SiGe (space group Pmna, no. 53) was studied in r2SCAN, where its volume of the unit cell equals 171.8 Å³ and its number of formula units Z equals 4.

Within HSE06+D3, tetrabromostannane (space group P-43m, no. 215) is found to have a volume of the unit cell of 210.0 Å³, a number of atoms in the cell of 5 and a volume per atom of 41.99 Å³.

Within r2SCAN, TaAu4Ag (space group P4/mmm, no. 123) is found to have a volume of the unit cell (Z = 1) of 104.8 Å³.

W2ZnO4 (space group Fd-3m, no. 227) was studied in PET-MAD-S 1.6 (machine-learned potential), where its volume of the unit cell equals 622.0 Å³, its number of formula units Z equals 8 and its volume per atom equals 11.11 Å³.

Within r2SCAN, Cs2ZnS2 (space group Ibam, no. 72) is found to have a volume of the unit cell of 646.8 Å³ and a number of atoms in the cell of 20.

Within r2SCAN+SOC, zirconium(IV) oxide (space group P4_2/nmc, no. 137) is found to have a volume of the unit cell of 67.81 Å³, a number of formula units Z of 2 and a volume per atom of 11.30 Å³.

Within r2SCAN, Cd3HgZn2S6 (space group P3m1) is found to have a volume of the unit cell of 281.5 Å³ and a number of formula units Z of 1.

Within PBEsol+D3(BJ)-ATM, YPd2Al3 (space group P6/mmm, no. 191) is found to have a volume of the unit cell of 100.3 Å³ and a number of atoms in the cell of 6.

Pt3AgAuCu2 (space group P1) was studied in r2SCAN, where its volume of the unit cell (7 atoms) equals 103.9 Å³.

Within r2SCAN, Li2ZnBr4 (space group P-42m) is found to have a volume of the unit cell of 190.9 Å³ and a number of formula units Z of 1.

Within r2SCAN+rVV10, CsRh4Pd6Zn4As4 (space group Cmmm, no. 65) is found to have a volume of the unit cell (38 atoms) of 637.6 Å³.

Within PET-OMat-S (machine-learned potential), PtMg2 (space group Fm-3m, no. 225) is found to have a volume of the unit cell of 248.1 Å³, a number of formula units Z of 4 and a volume per atom of 20.67 Å³.

Within r2SCAN+rVV10, TlSr6Ag3Te14 (space group P63/mcm) is found to have a volume of the unit cell of 1539 Å³ and a number of formula units Z of 2.

Within PBE+D3(BJ), SnMoSe4 (space group P-6m2, no. 187) is found to have a volume of the unit cell of 133.0 Å³ and a number of formula units Z of 1.

Hf2Zr2CN3 (space group P3m1, no. 156) was studied in r2SCAN+SOC, where its volume of the unit cell (8 atoms) equals 96.58 Å³.

Within MACE-MPA-0 (machine-learned potential), Sn3GeSe4 (space group I4/mmm, no. 139) is found to have a volume of the unit cell of 845.2 Å³ and a number of atoms in the cell of 32.

Within PBEsol, CuAgCdGeSe2Te2 (space group P1, no. 1) is found to have a volume of the unit cell (8 atoms) of 213.0 Å³ and a volume per atom of 26.63 Å³.

Within r2SCAN, MgHg2Te3 (space group Imm2) is found to have a volume of the unit cell (12 atoms) of 418.7 Å³.

TlBiTe2 (space group R-3m) was studied in r2SCAN-L, where its volume of the unit cell (hexagonal axes) equals 432.4 Å³ and its number of atoms in the cell equals 12.

Within r2SCAN, BSO4F (space group P3, no. 143) is found to have a volume of the unit cell (Z = 1) of 86.80 Å³.

Within r2SCAN, Ti4Co7Ge3Si3 (space group R3m) is found to have a volume of the unit cell (hexagonal axes, 51 atoms) of 636.7 Å³.

Within MACE-MPA-0 (machine-learned potential), bismuth oxytelluride (space group I4/mmm, no. 139) is found to have a volume of the unit cell (10 atoms) of 205.8 Å³.

Within WC, NaLa2TlSe4 (space group P2/m, no. 10) is found to have a volume of the unit cell of 240.1 Å³ and a number of formula units Z of 1.

cadmium(II) selenide (space group P6_3/mmc, no. 194) was studied in OFR2, where its volume of the unit cell (4 atoms) equals 91.01 Å³.